First-principles data

## Lu on BP(001)
r²SCAN with HSE06 band edges results
remark: this method failed a lab check: a barrier's change between two contacts on one III–V crystal; this method failed a lab check: a barrier's change between two nitrides or other such compounds on Si or Ge
Φ_Bn: 0.65 eV
Φ_Bp: 1.30 eV

## film of Pd3S (001) [Cmcm] on AlSb (110) [F-43m]
r²SCAN+rVV10 with HSE06 band edges results
remark: this method failed a lab check: a barrier's change between two metals on one substrate
Φ_Bn: 0.99 eV
Φ_Bp: 0.56 eV

## SrGe/Si (100) metal-semiconductor junction
r²SCAN with HSE06 band edges results
Φ_Bn: 0.29 eV
Φ_Bp: 0.83 eV

## PdZn/c-BN (001) metal-semiconductor junction
r²SCAN with HSE06 band edges results
remark: this method failed its lab check
Φ_Bn: 3.17 eV
Φ_Bp: 2.61 eV

## Fm-3m Ag(110) on I-42d ZnSiAs2(101)
r²SCAN+rVV10 with HSE06 band edges results
remark: this method failed a lab check: a barrier's change between two metals on one substrate
Φ_Bn: 1.33 eV
Φ_Bp: 0.36 eV

## ZrGe2/InAlAs2 (001) metal-semiconductor junction
r²SCAN with HSE06 band edges results
remark: this method failed a lab check: a barrier's change between two contacts on one III–V crystal; this method failed a lab check: a barrier's change between two nitrides or other such compounds on Si or Ge
Φ_Bn: 0.75 eV
Φ_Bp: 0.61 eV

## Ti/AlP (110) metal-semiconductor junction
r²SCAN with HSE06 band edges results
remark: this method failed a lab check: a barrier's change between two contacts on one III–V crystal; this method failed a lab check: a barrier's change between two nitrides or other such compounds on Si or Ge
Φ_Bn: 0.418 eV
Φ_Bp: 1.84 eV

## film of WN (0001) [P-6m2] on KAlF4 (001) [P4/mbm], lattice match 2
r²SCAN+rVV10 with HSE06 band edges results
remark: this method failed a lab check: a barrier's change between two metals on one substrate
Φ_Bn: 8.28 eV
Φ_Bp: 1.42 eV

## film of Co2AlSi2 (11-20) [P-3m1] on SiO2 (001) [P4_12_12]
r²SCAN+rVV10 with HSE06 band edges results
remark: this method failed a lab check: a barrier's change between two metals on one substrate
Φ_Bn: 3.55 eV
Φ_Bp: 4.01 eV

## TiZn2/InGaAs2 (110) metal-semiconductor junction
r²SCAN with HSE06 band edges results
remark: this method failed its lab check
Φ_Bn: -0.30 eV
Φ_Bp: 0.82 eV

## LaPd3/BeTe (110) metal-semiconductor junction
r²SCAN with HSE06 band edges results
remark: this method failed its lab check
Φ_Bn: 1.48 eV
Φ_Bp: 0.93 eV

## Pd2B/6H-SiC (000-1) metal-semiconductor junction
r²SCAN with HSE06 band edges results
remark: this method failed its lab check
Φ_Bn: 0.86 eV
Φ_Bp: 2.05 eV

## CaSi/BeTe (001) metal-semiconductor junction
r²SCAN with HSE06 band edges results
remark: this method failed a lab check: a barrier's change between two contacts on one III–V crystal; this method failed a lab check: a barrier's change between two nitrides or other such compounds on Si or Ge
Φ_Bn: 1.44 eV
Φ_Bp: 0.968 eV

## film of VH2 (110) [Fm-3m] on InAs (110) [F-43m]
r²SCAN+rVV10 with HSE06 band edges results
remark: this method failed a lab check: a barrier's change between two metals on one substrate
Φ_Bn: -0.46 eV
Φ_Bp: 0.75 eV

## Im-3m Nb(111) on P-3c1 Mg4Ta2O9(0001)
r²SCAN+rVV10 with HSE06 band edges results
remark: this method failed a lab check: a barrier's change between two metals on one substrate
Φ_Bn: 1.23 eV
Φ_Bp: 4.66 eV

## film of TaN (10-11) [P-62m] on Si3Ge (112) [P-4m2] [diamond structure (110)]
r²SCAN+rVV10 with HSE06 band edges results
remark: this method failed a lab check: a barrier's change between two metals on one substrate
Φ_Bn: 0.28 eV
Φ_Bp: 0.55 eV